[PBEsol+DMFT] TiSe [P63/mmc], +0.5% uniaxial strain along [0001]: coefficient of the T-linear term in the electronic heat capacity = 3.474 mJ/(mol K²)
[PBEsol+DMFT] Y₄Co₄Si₃Ge [No. 107]: coefficient of the T-linear term in the electronic heat capacity = 24.00 mJ/(mol K²)
[PBEsol+DMFT] CaRuCoAs2 [I-4m2]: coefficient of the T-linear term in the electronic heat capacity = 5.905 mJ/(mol K²)
[PBEsol+DMFT] Ti₂SnMoS₈ [No. 25]: coefficient of the T-linear term in the electronic heat capacity = 5.69 mJ/(mol K²)
[PBEsol+DMFT] MoCo₅ [No. 65]: coefficient of the T-linear term in the electronic heat capacity = 39.078 mJ/(mol K²)
[PBEsol+DMFT] ScTiCu₄GaAl [No. 123]: coefficient of the T-linear term in the electronic heat capacity = 5.944 mJ/(mol K²)
[PBEsol+DMFT] MnFe2Ni [I4/mmm], +2% biaxial strain in the (001) plane, other dimensions held: coefficient of the T-linear term in the electronic heat capacity = 77.24 mJ/(mol K²)
[PBEsol+DMFT] Co₃Ni₂ [No. 12]: coefficient of the T-linear term in the electronic heat capacity = 95.75 mJ/(mol K²)
[PBEsol+DMFT] IrCo₄Ag₃ [No. 156]: coefficient of the T-linear term in the electronic heat capacity = 87.52 mJ/(mol K²)
[PBEsol+DMFT] Hf2CrIn [P4/mmm], +0.8% uniaxial strain along [100]: coefficient of the T-linear term in the electronic heat capacity = 7.628 mJ/(mol K²)
[PBEsol+DMFT] Co₅Al₄Ge [No. 123]: coefficient of the T-linear term in the electronic heat capacity = 25.14 mJ/(mol K²)
[PBEsol+DMFT] Sr3Cu2O5 [Immm] (remark: doubtful: the run may have ended in a false, metastable or unconverged electronic or spin state): coefficient of the T-linear term in the electronic heat capacity = 22.23 mJ/(mol K²)
[PBEsol+DMFT] V₃S₃SeTe₂ [No. 8]: coefficient of the T-linear term in the electronic heat capacity = 43.623 mJ/(mol K²)
[PBEsol+DMFT] NiCu [No. 38]: coefficient of the T-linear term in the electronic heat capacity = 10.968 mJ/(mol K²)
[PBEsol+DMFT] Ru2CoNi [R-3m]: coefficient of the T-linear term in the electronic heat capacity = 21.244 mJ/(mol K²)
[PBEsol+DMFT] MoIr₂Co [No. 40], +3% uniaxial strain along [100]: coefficient of the T-linear term in the electronic heat capacity = 12.140 mJ/(mol K²)